Computed values

formula, space group, case, functional, remark, result, observed
ZnH₂C₄O₄, C2/c, -, r2SCAN shifted to the HSE06 gap, -, RI (long-wavelength limit) 1.70; high-frequency dielectric constant 2.90; index of refraction n for 589 nm light 1.74; birefringence Δn at long wavelengths 0.313; birefringence value (Δn) at λ = 589 nm 0.344; V_d 28, -
Rh3B2, Fdd2, -, r²SCAN, -, elastic stiffness C44 169 GPa; elastic stiffness C55 27.7 GPa; elastic stiffness C66 58.9 GPa, -
LN-type zinc metatitanate, -, Va_Ti defect, r2SCAN with HSE06 band edges, -, (+/4-) defect level above the top of the valence band 1.57 eV; (+/4-) defect level below the bottom of the conduction band 3.00 eV, -
PtS₂ (platinum disulphide), R3̄m, "biaxial ε_∥ = -2.4%, (0001) plane", evGW0@r2SCAN, -, calculated energy gap 1.49 eV, unstrained PtS2 (P-3m1): band gap 0.95 eV (layer-type structure)
Al₂CaSr₅O₈F₂, Fmm2, S_F defect, r2SCAN with HSE06 band edges, further charges may be stable, "ZPL position for electron capture by a center of charge 0 4.88 eV; relaxation energy E_rel (electron capture, initial charge 0) 1.34 eV; average phonon energy ⟨ħω⟩ for electron trapping at a defect of charge 0 46 meV; Huang–Rhys factor (lower bound) for electron capture in the 0 charge state 29.2; emission maximum assuming radiative electron capture by a center of charge 0 3.54 eV", -
TaHfN₂, Pbcm, -, r²SCAN, -, Ta–N nearest-neighbor distance 2.19 Å; Hf–N nearest-neighbor distance 2.23 Å, -
InZn₂Sc₃, P4/mmm, -, r²SCAN, -, formation energy per atom -0.46 eV/atom, -
cubic perovskite EuCsF₃, -, -, HSE, -, calculated energy gap 1.79 eV, -